We ran r2SCAN on Mn6FeSnN2 in #123 and found that its magnitude of the spin contribution to the iron magnetic moment in the presence of SOC is 3.02 μB and its net μ_spin (SOC) is 17.23 μB per formula unit. We ran r2SCAN on Pt3B in #17 and found that its ħω_p (intraband, unscreened) is 5.60 eV, its lowest principal unscreened plasma frequency is 3.81 eV, its plasmonic figure of merit −ε′/ε″ at 633 nm is 0.25, its total solar absorptance of an opaque surface is 36 %, its luminous transmittance T_lum for a 10 nm thin film is 24 % and its avg. Im ε_inter for λ from 800 to 2500 nm is 38. We ran r2SCAN on Ca2Pd6P in #12 and found that its average QTAIM charge of Ca is 1.39 e, its average QTAIM charge of Pd is -0.46 e and its average QTAIM charge of P is -0.01 e. We ran r2SCAN+rVV10 with HSE06 band edges on an In_{i} center in InBr3 in #148 (remark: further charges may be stable) and found that its ZPL energy for electron capture by the +2 charge state is 1.96 eV, its relaxation energy E_rel (electron capture, initial charge +2) is 0.80 eV, its luminescence band maximum for radiative capture of an electron by the defect with charge +2 is 1.17 eV and its PL band width W(300 K) for electron capture by the +2 state is 0.48 eV. When SrV2O6 in #12 is calculated with r2SCAN, the calculated Eg^dir is 3.32 eV. We ran r2SCAN+rVV10 on V2S in #129 and found that its avg. Im ε_inter for λ from 800 to 2500 nm is 46. We ran PBEsol on a F_{i}^{×} center in ordered Ga0.75Al0.25Sb in #115 (supercell of 32 atoms) (remark: doubtful) and found that its total spin magnetic moment of the cell is 0.332 μB and its highest spin magnetic moment among all atomic sites is 0.078 μB. When CB electrons in Li4(OH)3Cl in #11 is calculated with HSE06 + spin-orbit coupling, the maximum PF/τ at 300 K is 3.2 ×10¹⁰ W/(m K² s), the maximum PF/τ at 600 K is 9.0 ×10¹⁰ W/(m K² s) and the maximum PF/τ at 900 K is 16 ×10¹⁰ W/(m K² s). We ran r2SCAN shifted to the HSE06 gap on Bi5TiNbWO15 in C2 and found that its refractive index along the b axis at 589 nm is 2.42, its 589 nm index of refraction with vibration direction approximately normal to (100) is 2.45 and its RI at 589 nm (7° from the c axis) is 2.47. We ran r2SCAN on FePd6Au2 in #12 and found that its worst-axis resistivity scaling figure of merit ρ0 × λ is 17.8 ×10⁻¹⁶ Ω m² and its degree of transport spin polarisation is 55 %. We ran r2SCAN+U+rVV10 on RbTlFe2I8 in C2/m and found that its average volume per atom is 43.1 Å3/atom. When ZrWN2 in #174 ((0001) in-plane biaxial strain of -1%) is calculated with PBEsol, the density of states within about 0.4 eV of the Fermi energy is 0.168 states/eV per atom, the energy difference ΔE with respect to the unstrained lattice is 4.691 meV per atom and the average in-plane stress (tensile positive) is -6.287 GPa. We ran HSE06 on the (010) surface plane of La6Ag5Al in #65 (8.0 Å thick film) (remark: doubtful: it includes the strain energy of another functional's geometry) and found that its surface energy is 0.74 J/m^2. When amorphous In55Ga21Sn14W10 oxide is calculated with r2SCAN+rVV10 (remark: a learned potential made the glass; this method failed its lab check; its conductivities tend to be low), the vibrational thermal conductivity at 600 K in the Allen–Feldman model is 0.852 W/mK. When ZnNi2ZrO5 in Pmma is calculated with r2SCAN+U, the total magnetic moment per atom is 0.00 μB/atom. We ran LAK on AgTlInAlF6 in F-43m and found that its ΔEf is -2.74 eV atom⁻¹. When the Mössbauer signal from 193Ir nuclei in Mg8RhIr2 in #71 is calculated with r2SCAN, the iridium isomer shift referenced to metallic iridium is 1.11 mm/s. We ran r2SCAN + spin-orbit coupling on CB electrons in RbSb2 in #12 (remark: The undoped crystal's own electrons and holes change the coefficient by 10 μV/K or more up to 10¹⁸ per cm³ at 600 K and up to 10¹⁹ at 900 K, and the second set's often at heavier doping and lower temperature too. Those values hang on the gap, and on giving electrons and holes the same relaxation time. r2SCAN usually makes a gap too narrow. HSE06 gives these bands a gap of 0.83 eV) and found that its maximum PF/τ at 300 K is 14 ×10¹⁰ W/(m K² s), its maximum PF/τ at 600 K is 41 ×10¹⁰ W/(m K² s) and its maximum PF/τ at 900 K is 63 ×10¹⁰ W/(m K² s). We ran PBEsol on CdZn5STe2Se3 in #8 and found that its bulk modulus B0 is 58 GPa. We ran r2SCAN + spin-orbit coupling on holes in orthorhombic GeS2 in Fdd2 (remark: The holes are so heavy that they may hop rather than move in bands, which the calculation assumes) and found that its maximum PF/τ at 300 K is 8.3 ×10¹⁰ W/(m K² s), its maximum PF/τ at 600 K is 11 ×10¹⁰ W/(m K² s) and its maximum PF/τ at 900 K is 12 ×10¹⁰ W/(m K² s). When Ca2Rh in #140 is calculated with PBEsol, the average volume per atom is 24.7 Å3/atom. When NbVWRu in #216 is calculated with r2SCAN, the ħω_p (intraband, unscreened) is 3.24 eV, the lowest plasmon energy is 10.79 eV, the plasmonic figure of merit −ε′/ε″ at 633 nm is 0.14, the total solar absorptance of an opaque surface is 32 %, the luminous transmittance T_lum for a 10 nm thin film is 13 % and the avg. Im ε_inter for λ from 800 to 2500 nm is 86. We ran r2SCAN with HSE06 band edges on interstitial Y in YBiO3 in R3c (in the growth that favours it most) and found that its defect formation energy E^f for a mid-gap Fermi level is 4.17 eV. When Y2Ni4Al5 in Fmmm is calculated with r2SCAN, the reflectance at a wavelength of 450 nm is 48 %, the reflectance at a wavelength of 550 nm is 48 %, the reflectance at a wavelength of 633 nm is 51 % and the reflectance at a wavelength of 650 nm is 51 %. When a Va_{Ca} center in Ca2Sb in #139 (Wyckoff site 4c, atomic coordinates 0, 0.5, 0) is calculated with r2SCAN+rVV10 with HSE06 band edges (remark: further charges may be stable), the no. of unpaired e⁻ (charge 0) is 2. When ZrRuTe in #216 is calculated with r2SCAN, the per-atom electron population of the occupied Te(5p) states is 4.1 and the centre of gravity of the occupied Te 5p states with respect to the top of the valence band is -4.46 eV. When PtIn2GeS5 in #2 is calculated with r2SCAN+rVV10, the ΔEf is -0.65 eV atom⁻¹. We ran r2SCAN on ScIn4N5 in F-43m and found that its calculated density is 4.76 g/cm³, its formation energy ΔEcp relative to the most competing phases is 305 meV per atom and its cohesive energy is 3.97 eV atom⁻¹. We ran r2SCAN on the (11-20) surface plane of ordered K0.5Na0.5CuTe in #164 (8.8 Å thick film) and found that its surface ionization energy is 4.33 eV. We ran r2SCAN on ordered NaBr0.75I0.25 in #121 and found that its ΔEf is -1.72 eV atom⁻¹. We ran r2SCAN+rVV10 on Cs2Ge3Br8 in #12 and found that its energy separation between the two highest valence bands is 0.01 eV. We ran PBEsol on ordered GaAs0.8Sb0.2 in #82 (remark: without LO-TO splitting) and found that its highest Γ-point phonon frequency is 258 cm-1.